First-principles data

AlB2-type TaB2 (space group P6/mmm) by DFT (r2SCAN) (remark: metallic, and in good metals electrons carry most of the heat) → electronic thermal conductivity by Wiedemann Franz at 300 K 62 W/(m K), bulk over shear modulus 1.54, longitudinal sound speed 6.93 km/s, transverse sound speed 4.09 km/s, mean sound speed 4.53 km/s, Debye temperature 645 K, minimum lattice thermal conductivity 1.9 W/(m K) [lab value: Debye temperature 545 K]
Ge3NiTb (space group Cmmm) by DFT (r2SCAN) (remark: metallic, and in good metals electrons carry most of the heat) → electronic thermal conductivity by Wiedemann Franz at 300 K 25 W/(m K), bulk over shear modulus 1.53, longitudinal sound speed 4.99 km/s, transverse sound speed 2.95 km/s, mean sound speed 3.27 km/s, Debye temperature 372 K, minimum lattice thermal conductivity 0.89 W/(m K)
PdSrZn (space group Pnma) by DFT (r2SCAN) (remark: metallic, and in good metals electrons carry most of the heat) → electronic thermal conductivity by Wiedemann Franz at 300 K 47 W/(m K), bulk over shear modulus 2.45, longitudinal sound speed 3.75 km/s, transverse sound speed 1.93 km/s, mean sound speed 2.16 km/s, Debye temperature 229 K, minimum lattice thermal conductivity 0.54 W/(m K)
SiSrZn (space group P63/mmc) by DFT (r2SCAN) (remark: metallic, and in good metals electrons carry most of the heat) → electronic thermal conductivity by Wiedemann Franz at 300 K 9.9 W/(m K), bulk over shear modulus 1.25, longitudinal sound speed 5.19 km/s, transverse sound speed 3.23 km/s, mean sound speed 3.56 km/s, Debye temperature 368 K, minimum lattice thermal conductivity 0.78 W/(m K)
Er4Ge6Os7 (space group Im-3m) by DFT (r2SCAN) (remark: metallic, and in good metals electrons carry most of the heat) → electronic thermal conductivity by Wiedemann Franz at 300 K 6.7 W/(m K), bulk over shear modulus 1.95, longitudinal sound speed 4.72 km/s, transverse sound speed 2.61 km/s, mean sound speed 2.90 km/s, Debye temperature 338 K, minimum lattice thermal conductivity 0.84 W/(m K)
HfScSn (space group P4/nmm) by DFT (r2SCAN) (remark: metallic, and in good metals electrons carry most of the heat) → electronic thermal conductivity by Wiedemann Franz at 300 K 19 W/(m K), bulk over shear modulus 2.24, longitudinal sound speed 4.15 km/s, transverse sound speed 2.20 km/s, mean sound speed 2.46 km/s, Debye temperature 256 K, minimum lattice thermal conductivity 0.58 W/(m K)
YZr3 (space group P63/mmc) by DFT (r2SCAN) (remark: metallic, and in good metals electrons carry most of the heat) → electronic thermal conductivity by Wiedemann Franz at 300 K 15 W/(m K), bulk over shear modulus 1.87, longitudinal sound speed 4.71 km/s, transverse sound speed 2.63 km/s, mean sound speed 2.93 km/s, Debye temperature 297 K, minimum lattice thermal conductivity 0.64 W/(m K)
Co2MoNb2Ta (space group Fmm2) by DFT (r2SCAN) (remark: metallic, and in good metals electrons carry most of the heat) → electronic thermal conductivity by Wiedemann Franz at 300 K 12 W/(m K), bulk over shear modulus 2.78, longitudinal sound speed 5.67 km/s, transverse sound speed 2.80 km/s, mean sound speed 3.14 km/s, Debye temperature 380 K, minimum lattice thermal conductivity 1.0 W/(m K)
B4Co2Nb (space group Immm) by DFT (r2SCAN) (remark: metallic, and in good metals electrons carry most of the heat) → electronic thermal conductivity by Wiedemann Franz at 300 K 93 W/(m K), bulk over shear modulus 1.45, longitudinal sound speed 9.02 km/s, transverse sound speed 5.40 km/s, mean sound speed 5.98 km/s, Debye temperature 876 K, minimum lattice thermal conductivity 2.7 W/(m K)
DyIr2Si2 (space group I4/mmm) by DFT (r2SCAN) (remark: metallic, and in good metals electrons carry most of the heat) → electronic thermal conductivity by Wiedemann Franz at 300 K 40 W/(m K), bulk over shear modulus 1.65, longitudinal sound speed 5.30 km/s, transverse sound speed 3.07 km/s, mean sound speed 3.41 km/s, Debye temperature 400 K, minimum lattice thermal conductivity 0.99 W/(m K)
Co7Si6Ti4 (space group Im-3m) by DFT (r2SCAN) (remark: metallic, and in good metals electrons carry most of the heat) → electronic thermal conductivity by Wiedemann Franz at 300 K 4.3 W/(m K), bulk over shear modulus 1.57, longitudinal sound speed 7.82 km/s, transverse sound speed 4.59 km/s, mean sound speed 5.08 km/s, Debye temperature 660 K, minimum lattice thermal conductivity 1.8 W/(m K)
CaPd5Si2 (space group Immm) by DFT (r2SCAN) (remark: metallic, and in good metals electrons carry most of the heat) → electronic thermal conductivity by Wiedemann Franz at 300 K 42 W/(m K), bulk over shear modulus 2.53, longitudinal sound speed 4.98 km/s, transverse sound speed 2.53 km/s, mean sound speed 2.84 km/s, Debye temperature 332 K, minimum lattice thermal conductivity 0.86 W/(m K)
In3Rh2Zr3 (space group P-62m) by DFT (r2SCAN) (remark: metallic, and in good metals electrons carry most of the heat) → electronic thermal conductivity by Wiedemann Franz at 300 K 26 W/(m K), bulk over shear modulus 2.14, longitudinal sound speed 4.93 km/s, transverse sound speed 2.64 km/s, mean sound speed 2.95 km/s, Debye temperature 324 K, minimum lattice thermal conductivity 0.77 W/(m K)
Ti4WRu3 (space group P4/mmm) by DFT (r2SCAN) (remark: metallic, and in good metals electrons carry most of the heat) → electronic thermal conductivity by Wiedemann Franz at 300 K (PBEsol) 67 W/(m K), bulk over shear modulus 2.18, longitudinal sound speed 6.13 km/s, transverse sound speed 3.27 km/s, mean sound speed 3.65 km/s, Debye temperature 443 K, minimum lattice thermal conductivity 1.2 W/(m K)
PtSiSn (space group R-3m) by DFT (r2SCAN) (remark: metallic, and in good metals electrons carry most of the heat) → electronic thermal conductivity by Wiedemann Franz at 300 K 45 W/(m K), bulk over shear modulus 3.33, longitudinal sound speed 3.58 km/s, transverse sound speed 1.66 km/s, mean sound speed 1.87 km/s, Debye temperature 206 K, minimum lattice thermal conductivity 0.52 W/(m K)